TaMoCo10 (#148) by PBEsol+DMFT -> linear specific heat coefficient γ 93.19 mJ/(mol K²)
V3Ru5CuGe (#8) by r2SCAN, harmonic -> vibrational contribution to the entropy at 298 K using the r²SCAN functional 285 J/(mol K), highest q = 0 phonon frequency from the analytic part of the r2SCAN dynamical matrix 292 cm^-1, most negative vibrational frequency with the r2SCAN meta-GGA (0 if all frequencies are real) 0 cm^-1, min ω_opt(Γ) (r2SCAN, < 0 if imaginary) 127 cm^-1, ⟨ω_ph⟩ (r2SCAN) 196 cm^-1, phonon zero-point energy computed with the r2SCAN functional 36.5 meV atom⁻¹
YNi2Cd (#194) by PBEsol+DMFT -> linear specific heat coefficient γ 6.636 mJ/(mol K²)
Zr2NiAu (#38) by r2SCAN -> energy above hull (E_hull) 63 meV atom⁻¹, cohesive energy 5.33 eV atom⁻¹, total DOS at the Fermi energy 0.82 per eV per atom, band-structure Sommerfeld coefficient γ_band 7.72 mJ/(mol K²), theoretical density 9.76 g/cm^3, spin-orbit-corrected formation energy per atom -0.500 eV atom⁻¹
Li2O (#189) by r2SCAN, harmonic, at constant volume -> molar heat capacity at constant volume at 298 K (harmonic, r²SCAN) 53.7 J/(mol K); vs measured: Li2O (Fm-3m): heat capacity 54.1 J/(mol K) (298 K)
NaTlO2 (#166) by r2SCAN -> C_V at 50 K 18.4 J/(mol K), C_V at 100 K 45.2 J/(mol K), C_V at 200 K 75.6 J/(mol K), C_V at 298 K 87.2 J/(mol K), C_V at 600 K 96.4 J/(mol K), C_V at 1000 K 98.4 J/(mol K)
RuB (P-6m2) by PBEsol -> entropy at 298.15 K 31.22 J/(mol K)
Y8Ge3SeS4 (#166) by r2SCAN -> energy above hull (E_hull) 20 meV atom⁻¹, cohesive energy 5.53 eV atom⁻¹, total DOS at the Fermi energy 0.22 per eV per atom, band-structure Sommerfeld coefficient γ_band 8.2 mJ/(mol K²), theoretical density 5.05 g/cm^3
VSiC2 (#160) by PBEsol+DMFT -> linear specific heat coefficient γ 6.288 mJ/(mol K²)
PuCl2 (#164) by r2SCAN+rVV10 -> energy above hull (E_hull) 110 meV atom⁻¹, cohesive energy 4.34 eV atom⁻¹, total DOS at the Fermi energy 0.30 per eV per atom, band-structure Sommerfeld coefficient γ_band 2.10 mJ/(mol K²), theoretical density 6.63 g/cm^3, spin-orbit-corrected formation energy per atom -2.176 eV atom⁻¹
Fe3NiP4 (#6) by r2SCAN, quasi-harmonic to first order, at constant pressure, with the electrons' part, if any -> C_p(300 K) from r2SCAN 175.2 J/(mol K)
α-Ga2O3 (R-3c) by PET-OMAD-S (machine-learned potential) -> softest optical mode frequency at q = 0 (negative if unstable) 145.7 cm^-1, direction-averaged CLTE at 300 K 7.344 ×10⁻⁶ K⁻¹, thermodynamic Grüneisen parameter γ_th at 300 K 1.434, isobaric heat capacity at 300 K 95.35 J/(mol K), entropy at 298.15 K 85.00 J/(mol K); vs measured: linear thermal expansion coefficient 11 10⁻⁶/K (α (corundum), powder, along c); Ga2O3 (C2/m): heat capacity 91.8 J/(mol K) (298 K), standard entropy 84.78 J/(mol K) (298 K)
La2PdNiSb2 (P-6m2) by PBEsol+DMFT -> linear specific heat coefficient γ 6.306 mJ/(mol K²)
Rb2AgGaF6 (Fm-3m) by r2SCAN -> C_V at 50 K 88 J/(mol K), C_V at 100 K 146 J/(mol K), C_V at 200 K 202 J/(mol K), C_V at 298 K 224 J/(mol K), C_V at 600 K 242 J/(mol K), C_V at 1000 K 247 J/(mol K)
MnBr2 (#164) by r2SCAN+U+rVV10 -> vibrational contribution to the entropy at 50 K 18.6 J/(mol K), vibrational contribution to the entropy at 100 K 50.4 J/(mol K), vibrational contribution to the entropy at 200 K 95.1 J/(mol K), vibrational contribution to the entropy at 298 K 123.6 J/(mol K), vibrational contribution to the entropy at 600 K 174.9 J/(mol K), vibrational contribution to the entropy at 1000 K 213.0 J/(mol K); vs measured: standard entropy 138.1 J/(mol K) (hexagonal, 298 K)
Nb2Co4AlGa (#123), P4/mmm order with 33% unlike pairs by PBEsol+DMFT -> linear specific heat coefficient γ 18.008 mJ/(mol K²)
SrCaZn2 (#225) by r2SCAN -> energy above hull (E_hull) 57 meV atom⁻¹, cohesive energy 1.89 eV atom⁻¹, total DOS at the Fermi energy 0.70 per eV per atom, band-structure Sommerfeld coefficient γ_band 6.60 mJ/(mol K²), theoretical density 3.99 g/cm^3
Y6Zn2In (Immm) by r2SCAN -> energy above hull (E_hull) 19 meV atom⁻¹, cohesive energy 3.67 eV atom⁻¹, total DOS at the Fermi energy 0.76 per eV per atom, band-structure Sommerfeld coefficient γ_band 16.20 mJ/(mol K²), theoretical density 5.20 g/cm^3
CuAsF6 (#225) by r2SCAN -> energy above hull (E_hull) 104 meV atom⁻¹, cohesive energy 3.51 eV atom⁻¹, total DOS at the Fermi energy 0.12 per eV per atom, band-structure Sommerfeld coefficient γ_band 2.16 mJ/(mol K²), theoretical density 3.56 g/cm^3
Co2P5O15 (P2/c) by r2SCAN+U -> energy above hull (E_hull) 29 meV atom⁻¹, total DOS at the Fermi energy 0.22 per eV per atom, band-structure Sommerfeld coefficient γ_band 11.4 mJ/(mol K²), theoretical density 3.20 g/cm^3
Ba3BP3O12 (Ibca) by r2SCAN -> vibrational contribution to the entropy at 50 K 46 J/(mol K), vibrational contribution to the entropy at 100 K 127 J/(mol K), vibrational contribution to the entropy at 200 K 266 J/(mol K), vibrational contribution to the entropy at 298 K 378 J/(mol K), vibrational contribution to the entropy at 600 K 631 J/(mol K), vibrational contribution to the entropy at 1000 K 849 J/(mol K)
hR24-WB3 by r2SCAN -> C_V at 50 K 5.2 J/(mol K), C_V at 100 K 17.2 J/(mol K), C_V at 200 K 38.8 J/(mol K), C_V at 298 K 57.6 J/(mol K), C_V at 600 K 84.4 J/(mol K), C_V at 1000 K 93.6 J/(mol K)
Y2Ir2Sn (#15) by r2SCAN+rVV10, harmonic -> highest frequency in the r²SCAN phonon dispersion 204 cm^-1, vibrational contribution to the entropy at 298 K using the r²SCAN functional 203.5 J/(mol K), most negative vibrational frequency with the r2SCAN meta-GGA (0 if all frequencies are real) 0 cm^-1, one-dimensional root-mean-square displacement of tin at 0 K from r2SCAN 0.0349 Å, average vibrational frequency of Sn (r2SCAN) 141 cm^-1, tin mean force constant ⟨F⟩ calculated with r2SCAN 154 N/m
ferropseudobrookite (FeTi2O5) by r2SCAN+U -> C_V at 50 K 16.0 J/(mol K), C_V at 100 K 55.2 J/(mol K), C_V at 200 K 117.6 J/(mol K), C_V at 298 K 150.4 J/(mol K), C_V at 600 K 184.0 J/(mol K), C_V at 1000 K 193.6 J/(mol K)
TiCo4Al (F-43m) by r2SCAN -> energy above hull (E_hull) 161 meV atom⁻¹, cohesive energy 4.77 eV atom⁻¹, total DOS at the Fermi energy 1.04 per eV per atom, band-structure Sommerfeld coefficient γ_band 14.70 mJ/(mol K²), theoretical density 7.03 g/cm^3
Ag2BeSiS4 (#82) by r2SCAN, harmonic, at constant volume -> molar heat capacity at constant volume at 298 K (harmonic, r²SCAN) 169.6 J/(mol K)
Co2Fe (#15), -1.2% uniaxial strain along [010] by PBEsol+DMFT -> linear specific heat coefficient γ 31.41 mJ/(mol K²)
Ba4NiPd (#15) by r2SCAN+rVV10 -> energy above hull (E_hull) 90 meV atom⁻¹, cohesive energy 3.17 eV atom⁻¹, total DOS at the Fermi energy 0.51 per eV per atom, band-structure Sommerfeld coefficient γ_band 7.26 mJ/(mol K²), theoretical density 4.66 g/cm^3
Y2Mg2O5 (#164) by PET-MAD, harmonic, on a structure that the potential relaxed and DFT didn't -> edge ratio ν_high/ν_low of the lowest-lying vibrational band gap predicted by an ML potential (1 for a gapless spectrum) 1, zero-point energy from a machine-learned potential 65.2 meV atom⁻¹, S_vib (298 K, MLIP) 164.7 J/(mol K)
Pt2CuAu8 (#12) by r2SCAN -> energy above hull (E_hull) 48 meV atom⁻¹, cohesive energy 3.87 eV atom⁻¹, total DOS at the Fermi energy 0.32 per eV per atom, band-structure Sommerfeld coefficient γ_band 8.1 mJ/(mol K²), theoretical density 18.5 g/cm^3, spin-orbit-corrected formation energy per atom 0.000 eV atom⁻¹
half-Heusler TiPdSn (#216) by r2SCAN -> softest optical mode frequency at q = 0 (negative if unstable) 191.2 cm^-1, direction-averaged CLTE at 300 K 8.196 ×10⁻⁶ K⁻¹, thermodynamic Grüneisen parameter γ_th at 300 K 1.635, isobaric heat capacity at 300 K 71.22 J/(mol K), entropy at 298.15 K 97.35 J/(mol K)
K3PaPu2Se6 (#12) by r2SCAN+rVV10 -> energy above hull (E_hull) 0.0 meV atom⁻¹, cohesive energy 4.54 eV atom⁻¹, total DOS at the Fermi energy 0.77 per eV per atom, band-structure Sommerfeld coefficient γ_band 21.7 mJ/(mol K²), theoretical density 6.02 g/cm^3, spin-orbit-corrected formation energy per atom -1.758 eV atom⁻¹